Calculated properties

Task: estimate the r2SCAN+SOC result for ordered Mg0.75Zn0.25LaSn in C2/m, #12.
Answer: unit-cell volume 680.5 Å³ and number of atoms in the cell 24

Q: What does DFT (r2SCAN) give for Ti5Te8 in C2/m, #12?
A: The unit-cell volume (Z = 2) is 683.5 Å³.

Q: What does r2SCAN+rVV10 give for CuF2 in Pmmn, #59?
A: The unit-cell volume (6 atoms) is 68.40 Å³.

Q: What does MS-B86bl give for NiC in Cmcm, #63?
A: The unit-cell volume is 65.34 Å³ and the number of atoms in the cell is 8.